Computed values

We ran rVV10 on C4H6I2N2Zn (Cmcm) and found that its cell volume V (Z = 4) is 1005 Å³ and its volume per atom is 16.75 Å³.
We ran r²SCAN on MgNiPtGa (I-4m2) and found that its cell volume V (8 atoms) is 110.7 Å³ and its volume per atom is 13.84 Å³.
When Y2GeTaN5 (Cmc21) is calculated with r²SCAN, the cell volume V (36 atoms) is 434.9 Å³.
When NaCl-type SrTe is calculated with r²SCAN, the cell volume V is 302.2 Å³ and the number of atoms in the cell is 8.